| Compound | Symmetry | Theory | Result |
|---|---|---|---|
| HPC-Bi2O3 | - | TM | cell volume (Z = 4) 300.0 Å³; volume per atom 15.00 Å³ |
| FePd5Pt4Cu2 | P4/mmm | r²SCAN | cell volume 172.3 Å³; number of atoms in the cell 12 |
| SrMg6In2 | P4/mmm | HSE06 | cell volume 234.9 Å³; number of atoms in the cell 9 |
| YVCoAu | Amm2 | PBE | cell volume 154.6 Å³; number of atoms in the cell 8; volume per atom 19.33 Å³ |
| SrYPb4 | I-4m2 | WC | cell volume (12 atoms) 387.1 Å³ |
| Ca3LaRh4Sn8 | Cm | PBEsol | cell volume 704.7 Å³; number of formula units Z 2 |
| CrVO4-type TiPO4 | Cmcm | r²SCAN | cell volume (Z = 4) 267.6 Å³; volume per atom 11.15 Å³ |
| C6H8Cl2N4 | C2/c | r2SCAN+rVV10 | cell volume (80 atoms) 864.0 Å³ |
| Cd4ZnO5 | R-3m | HSE06 | cell volume (hexagonal axes) 370.2 Å³; number of atoms in the cell 30 |
| Sr4Te3 | R-3m | PET-MAD-S 1.6 (machine-learned potential) | cell volume (hexagonal axes) 880.3 Å³; number of formula units Z 3 |
| LaThZn | Ima2 | r²SCAN | cell volume (Z = 4) 330.5 Å³ |
| GdScO3 | Pnma | r2SCAN+rVV10 | cell volume (20 atoms) 248.0 Å³; volume per atom 12.40 Å³ |